Simulation summary

When P21/c Ca3WO6(10-1) on Pm-3m Ca3PN(110) is calculated with r2SCAN+rVV10, the interfacial work of separation is 1.08 J/m^2, the shortest distance across the interface is 2.33 angstrom and the interface dipole barrier is 1.28 eV.
We ran r2SCAN+rVV10 on AlSnS2 (P3m1) and found that its N_3p(EF) of Al in states/(eV·Al atom) is 0.010, its N_5s(EF) of Sn in states/(eV·Sn atom) is 0.080, its N_5p(EF) of Sn in states/(eV·Sn atom) is 0.31 and its N_3p(EF) of S in states/(eV·S atom) is 0.052.
When orthorhombic GaLiSe₂ (at 300 K) is calculated with DFT-r2SCAN, the cubic-to-harmonic force ratio in percent at classical thermal displacements is 21, the percentage contribution of four-phonon processes to the scattering of heat-carrying phonons is 13 and the tunnelling contribution as a percentage of thermal conductivity is 1.
When K_Ba in AlSr₂BaO₄F (I4/mcm) is calculated with r2SCAN with HSE06 band edges (remark: further charges may be stable), the 0–0 transition energy for electron capture starting from charge state 0 is 5.03 eV, the relaxation energy for electron capture in charge state 0 is 1.22 eV, the mean phonon energy Eph for capture of an electron by the 0 charge state is 57 meV, the lower-bound Huang-Rhys factor for capture of an electron by the defect with charge 0 is 21.4, the classical barrier for nonradiative electron capture in the 0 charge state is 2.97 eV and the emission peak energy for radiative electron capture in charge state 0 is 3.81 eV.
We ran PET-MAD-S 1.6 (machine-learned potential) on SnIr₇ (Fm3̄m) (+0.8% uniaxial strain along [110]) and found that its mean atomic volume is 14.8 Å³/atom.
When ZnGa4As4S (R3m) is calculated with r2SCAN+rVV10, the compression modulus is 75 GPa.
We ran DFT-r2SCAN on TaGaBa₂O₆ (Fm3̄m) and found that its static k value is 28.3.
We ran r2SCAN+rVV10 on the In₄YLi₃(011̄5) surface (R3̄m) and found that its surface energy σ is 0.89 J/m^2.
When Lu2(CN2)3 (R32) is calculated with DFT-r2SCAN (remark: signs depend on the cell's orientation), the 11 component of the linear electro-optic tensor r is -3.85 pm/V and the 41 component of the linear electro-optic tensor r is 0.11 pm/V.
When SrAg2BiF8 (P-1) is calculated with vdW-DF-cx, the density of states N(E) averaged over approximately EF ± 0.4 eV is 0.531 states/eV per atom.
When RhPt₂Ge (P4/mmm) is calculated with DFT-r2SCAN, the DOS at EF with SOC is 0.59 per eV per atom.
When Fe₄Zr₂HfAs₄ (Pm) is calculated with DFT-r2SCAN, the absolute local spin moment on Fe including SOC is 2.60 Bohr magnetons.
When B3 BeTe (gap: G0W0) is calculated with r2SCAN with the gap of G₀W₀@r2SCAN, with independent particles, the largest principal static electronic refractive index n(0) is 2.52 and the single-oscillator energy E0 is 7.1 eV.
When VLaS₃ (Pnma) is calculated with DFT-r2SCAN, the magnetic ordering temperature in the mean-field approximation is 724 K, the Curie-Weiss temperature θCW is 724 K, the width of the magnon spectrum is 306 meV, the spin-wave stiffness coefficient is 45 meV Å² and the Aex is 0.36 pJ/m.
We ran HSE06+D3(BJ) on Sb₂S₃ (P2₁/m) and found that its theoretical minimum direct band gap is 1.539 eV, its mh* (harmonic average over directions) is 0.245 m₀ and its median optical transition energy E_med is 3.472 eV. Experimentally, Sb2S3 (Pnma) has a smallest direct gap of 1.72 eV (single crystal, optical absorption).
We ran DFT-r2SCAN on MoNbN₂ (Pmmn) and found that its formation energy is -0.79 eV per atom.
When p-type conduction in Ti₃PtS₈ (R3̄m) is calculated with HSE06 + SOC, the thermopower at 900 K for a doping level of 1e+18 cm⁻³ is 273 uV/K, the thermopower at 900 K for a doping level of 1e+19 cm⁻³ is 434 uV/K, the thermopower at 900 K for a doping level of 1e+20 cm⁻³ is 261 uV/K and the thermopower at 900 K for a doping level of 1e+21 cm⁻³ is 106 uV/K.
We ran r2SCAN+rVV10 on RaB2O4 (R-3c) and found that its crystal density is 4.98 g/cc, its formation energy with respect to competing phases is 24 meV/atom and its E_coh is 6.55 eV per atom.
We ran DFT-r2SCAN on Rh₂Cr₂N (R3̄m) and found that its N_3d(EF) of Cr in states/(eV·Cr atom) is 0.69, its N_4d(EF) of Rh in states/(eV·Rh atom) is 0.91 and its N_2p(EF) of N in states/(eV·N atom) is 0.12.
We ran DFT-r2SCAN on wurtzite-derived orthorhombic SnZnN₂ (Pna2₁) and found that its formation energy relative to the convex hull is 0.0 meV/atom, its E_coh is 3.67 eV per atom, its crystal density is 6.54 g/cc and its formation energy per atom including spin-orbit coupling is -0.085 eV per atom.
We ran r2SCAN+U on SnMnZnO₄ (Imma) and found that its occupation n_5p per Sn atom is 0.9, its VBM-referenced center of mass of the occupied Sn 5p partial DOS is -5.93 eV, its occupation n_2p per O atom is 5.2 and its VBM-referenced center of mass of the occupied O 2p partial DOS is -4.49 eV.
We ran DFT-r2SCAN on NiLa₃ (Pnma) and found that its g(EF) is 1.08 per eV per atom.
When UHI₂ (R3m) is calculated with r2SCAN+rVV10, the formation energy relative to the convex hull is 0.0 meV/atom, the E_coh is 3.85 eV per atom, the crystal density is 7.22 g/cc and the formation energy per atom including spin-orbit coupling is -1.002 eV per atom.
We ran r2SCAN+rVV10 on Fm-3m Au(110) on C2/c LaNbO4(010) and found that its shortest distance across the interface is 2.28 angstrom and its interface dipole barrier is 0.773 eV.
When Cr₃Ba₅O₁₃ (P2₁) is calculated with r2SCAN+U, the effective density of states for holes at T = 300 K is 8.4e+20 per cm³, the valence-band separation Ev1 − Ev2 within the VBM spin channel is 0.00 eV and the energy offset to the valence-band maximum of the other spin channel is 0.75 eV.
When RuTiZrHfN₄ (P2/m) (+4.5% biaxial strain in the (001) plane) is calculated with PET-OMAD-S (machine-learned potential), the mean atomic volume is 10.8 Å³/atom.
We ran r2SCAN+rVV10 on Nb₂Rb₅S₄Br₉ (Immm) and found that its occupation n_4p per Rb atom is 6.0, its VBM-referenced center of mass of the occupied Rb 4p partial DOS is -10.38 eV, its occupation n_4d per Nb atom is 3.9, its occupation n_3p per S atom is 4.2, its occupation n_4p per Br atom is 5.6 and its VBM-referenced center of mass of the occupied Br 4p partial DOS is -2.33 eV.
When Pa₂RaS₆ (P3̄1m) is calculated with r2SCAN+rVV10, the formation energy relative to the convex hull is 0.0 meV/atom, the E_coh is 5.69 eV per atom, the crystal density is 5.25 g/cc and the formation energy per atom including spin-orbit coupling is -1.947 eV per atom.
We ran DFT-r2SCAN on PdRh₉Nb₂ (P4/mmm) and found that its mean atomic volume is 14.3 Å³/atom.
We ran r2SCAN+rVV10 on InSiS₃ (P3̄1m) and found that its shear modulus is 20.0 GPa, its tensile modulus is 50.6 GPa, its lateral contraction ratio ν is 0.27, its crystal density is 3.63 g/cc, its bulk modulus (K) is 26.8 GPa and its universal anisotropy index A^U is 6.5.
When AgBC₄PN₃ (R3m) (+2.4% uniaxial strain along [11-20], other dimensions held) is calculated with DFT-PBEsol, the strain energy per atom is 1.431 meV/atom and the uniaxial stress (tension positive) is 1.128 GPa.
When PtPd (C2/m) is calculated with DFT-HSE06, the mean atomic volume is 15.0 Å³/atom.